Computed values

formula, space group, theory, remark, result
Ca5Mo2N7, P-1, r2SCAN + spin-orbit coupling, "The undoped crystal's own electrons and holes change the coefficient by 10 μV/K or more up to 10¹⁸ per cm³ at 900 K, and the second set's often at heavier doping and lower temperature too. Those values hang on the gap, and on giving electrons and holes the same relaxation time. r2SCAN usually makes a gap too narrow. HSE06 gives these bands a gap of 2.20 eV; The holes are so heavy that they may hop rather than move in bands, which the calculation assumes", intrinsic electron or hole concentration at 900 K 7.5e+16 per cm³
Ca2ZnAsN, P21/m, HSE06 + spin-orbit coupling, -, intrinsic electron or hole concentration at 900 K 1.6e+16 per cm³
Ba2HfTe2S2, I4/mmm, r2SCAN + spin-orbit coupling, "The undoped crystal's own electrons and holes change the coefficient by 10 μV/K or more up to 10¹⁸ per cm³ at 300 K, up to 10¹⁹ at 600 K and up to 10²⁰ at 900 K, and the second set's often at heavier doping and lower temperature too. Those values, of which some even have their sign reversed, hang on the gap, and on giving electrons and holes the same relaxation time. r2SCAN usually makes a gap too narrow. HSE06 gives these bands a gap of 0.56 eV", intrinsic electron or hole concentration at 300 K 8.8e+16 per cm³; intrinsic electron or hole concentration at 600 K 2.8e+18 per cm³; intrinsic electron or hole concentration at 900 K 1.2e+19 per cm³
Ge3Te2Se, P-3m1, r2SCAN + spin-orbit coupling, "The undoped crystal's own electrons and holes change the coefficient by 10 μV/K or more up to 10¹⁸ per cm³ at 300 K, up to 10¹⁹ at 600 K and up to 10²⁰ at 900 K, and the second set's often at heavier doping and lower temperature too. Those values hang on the gap, and on giving electrons and holes the same relaxation time. r2SCAN usually makes a gap too narrow. HSE06 gives these bands a gap of 0.29 eV", intrinsic electron or hole concentration at 300 K 3.7e+17 per cm³; intrinsic electron or hole concentration at 600 K 4.2e+18 per cm³; intrinsic electron or hole concentration at 900 K 2e+19 per cm³